Computed values

Q: What does DFT-PBE give for Ag4Sn3Se5 (space group R3m)?
A: The volume of the conventional unit cell (hexagonal axes) is 910.8 Å³ and the number of atoms in the cell is 36.

Q: What does PET-OMat-S (machine-learned potential) give for B1 zirconium nitride?
A: The volume of the conventional unit cell (8 atoms) is 97.07 Å³.

Q: What does DFT-r2SCAN give for hexagonal CaMn$_3$Pd$_2$ (space group P6/mmm)?
A: The volume of the conventional unit cell (6 atoms) is 110.8 Å³.

Task: estimate the DFT-r2SCAN result for trigonal Li$_2$Mn$_2$Se$_6$Ti (space group P-31m).
Answer: volume of the conventional unit cell 222.2 Å³, number of formula units Z 1 and volume per atom 20.20 Å³